pseudobrookite Sc<sub>2</sub>TiO<sub>5</sub> by DFT-r2SCAN -> conventional cell volume (Z = 4) 399.7 Å³
Ag2Te in P63/mmc by DFT-r2SCAN -> conventional cell volume (Z = 2) 152.6 Å³
hafnium oxide HfO<sub>2</sub> in Pa-3 by DFT-r2SCAN -> conventional cell volume (12 atoms) 137.4 Å³
Nb<sub>3</sub>Rh<sub>11</sub>Cu<sub>4</sub> intermetallic in Cmmm by DFT-r2SCAN -> conventional cell volume (Z = 2) 495.4 Å³
Sc2IrSn in P4/mmm by DFT-PBEsol -> conventional cell volume (4 atoms) 76.67 Å³
niobium ruthenium silicide NbRu<sub>6</sub>Si<sub>5</sub> in Cmmm by DFT-HSE06 -> conventional cell volume 308.6 Å³, number of atoms in the cell 24
ordered In<sub>0.5</sub>Al<sub>0.5</sub>N in R-3m by DFT-PBEsol -> conventional cell volume (hexagonal axes) 124.8 Å³, number of atoms in the cell 12
Ga1 In1 O6 Sn1 Zn1 in R3 by DFT-HSE06 -> conventional cell volume (hexagonal axes, 30 atoms) 333.9 Å³